First-principles data

crystal, symmetry, theory, result
MnIr2, Cm, r²SCAN, average Mn Bader charge 0.85 e; average Ir Bader charge -0.42 e
Fe2 Mo1 O9 Sr3, P3̄m1, r²SCAN+U, average Sr Bader charge 1.64 e; average Fe Bader charge 1.91 e; average Mo Bader charge 2.90 e; average O Bader charge -1.29 e
LiTeI4, Cccm, r²SCAN+rVV10, average Li Bader charge 0.91 e; average Te Bader charge 0.60 e; average I Bader charge -0.38 e
Mn1 Pa1 Ra3 S6, R3̄c, r²SCAN+rVV10, average Ra Bader charge 1.52 e; average Mn Bader charge 1.24 e; average Pa Bader charge 2.15 e; average S Bader charge -1.32 e
Pt5 Sc1 Zn4, P4/mmm, r²SCAN, average Sc Bader charge 1.62 e; average Pt Bader charge -0.85 e; average Zn Bader charge 0.66 e
Ca3 Pt4 Sc1, P4/mmm, r²SCAN, average Ca Bader charge 1.36 e; average Sc Bader charge 1.69 e; average Pt Bader charge -1.45 e
F6 Pb1 Zn1, R3̄, r²SCAN, average Pb Bader charge 2.53 e; average Zn Bader charge 1.57 e; average F Bader charge -0.68 e
WTeS, F-43m, r²SCAN, average W Bader charge 1.14 e; average Te Bader charge -0.37 e; average S Bader charge -0.78 e
Ag2 Mg2 Y1, P3̄m1, r²SCAN, average Y Bader charge 1.61 e; average Mg Bader charge 1.37 e; average Ag Bader charge -2.18 e
Na3PuV2S6, C2/m, r²SCAN, average Na Bader charge 0.86 e; average Pu Bader charge 1.86 e; average V Bader charge 1.48 e; average S Bader charge -1.23 e
Cr4 V5, I4/mmm, r²SCAN, average V Bader charge 0.32 e; average Cr Bader charge -0.40 e
K2 Mn1 Se2, Ibam, r²SCAN+rVV10, average K Bader charge 0.80 e; average Mn Bader charge 1.01 e; average Se Bader charge -1.30 e
Ga3 La2 Rh4 Y1, P4̄m2, r²SCAN, average La Bader charge 1.56 e; average Y Bader charge 1.53 e; average Rh Bader charge -1.16 e; average Ga Bader charge 0.00 e
As1 Br8 Co2 Cs1, R3̄, r²SCAN+U+rVV10, average Cs Bader charge 0.86 e; average Co Bader charge 1.08 e; average As Bader charge 1.07 e; average Br Bader charge -0.51 e
Sb4 Ta1 V4, I4/m, r²SCAN, average Ta Bader charge 0.31 e; average V Bader charge 0.76 e; average Sb Bader charge -0.84 e
Cl5 Sb1, P2₁/c, r²SCAN+rVV10, average Sb Bader charge 2.32 e; average Cl Bader charge -0.46 e
C₁₄H₂₆MgO₂₀S₂, P1̄, r²SCAN+rVV10, average Mg Bader charge 1.79 e; average H Bader charge 0.52 e; average C Bader charge 0.30 e; average O Bader charge -1.31 e; average S Bader charge 3.36 e
Bi3 N2 Sr7, Cmmm, r²SCAN+rVV10, average Sr Bader charge 1.35 e; average Bi Bader charge -1.83 e; average N Bader charge -1.98 e
Li1 O6 U1 V1, P1̄, r²SCAN, average Li Bader charge 0.92 e; average U Bader charge 3.09 e; average V Bader charge 2.28 e; average O Bader charge -1.05 e
Bi1 Eu1 O5 V1, P1̄, r²SCAN, average Eu Bader charge 1.80 e; average Bi Bader charge 1.93 e; average V Bader charge 2.19 e; average O Bader charge -1.19 e
Pt9 Sb1 Zr2, P4/mmm, r²SCAN, average Zr Bader charge 1.97 e; average Pt Bader charge -0.54 e; average Sb Bader charge 0.90 e
MoRh7, Fm-3m, r²SCAN, average Mo Bader charge 0.98 e; average Rh Bader charge -0.14 e
Ir1 La3 Rh2, C2/m, r²SCAN, average La Bader charge 1.34 e; average Rh Bader charge -1.24 e; average Ir Bader charge -1.55 e
C₁₂H₁₅N₃O₄, P1, r²SCAN+rVV10, average C Bader charge 0.48 e; average O Bader charge -1.18 e; average N Bader charge -1.32 e
Ba2 Fe6 O11, Pnnm, r²SCAN+U, average Ba Bader charge 1.64 e; average Fe Bader charge 1.83 e; average O Bader charge -1.29 e
Ga2 Ge2 O8 Sr1, P2₁/c, r²SCAN, average Sr Bader charge 1.72 e; average Ga Bader charge 1.97 e; average Ge Bader charge 2.48 e; average O Bader charge -1.33 e
SnTa3Te6, P63/mcm, r²SCAN+rVV10, average Sn Bader charge 0.76 e; average Ta Bader charge 1.22 e; average Te Bader charge -0.74 e
K4PI, Pnma, r²SCAN+rVV10, average K Bader charge 0.73 e; average P Bader charge -2.06 e; average I Bader charge -0.88 e
perovskite-type HoRh₃B, -, r²SCAN, average Ho Bader charge 1.66 e; average Rh Bader charge -0.54 e; average B Bader charge -0.05 e
Ag1 Pd2 Y4, R3̄m, r²SCAN, average Y Bader charge 1.53 e; average Pd Bader charge -2.34 e; average Ag Bader charge -1.42 e
As4 Au1 Sn5, I4/mmm, r²SCAN, average Au Bader charge -0.76 e; average Sn Bader charge 0.74 e; average As Bader charge -0.74 e
Cs2 K2 Na1 O6 Re1, C2/m, r²SCAN, average Cs Bader charge 0.83 e; average K Bader charge 0.84 e; average Na Bader charge 0.88 e; average Re Bader charge 3.09 e; average O Bader charge -1.22 e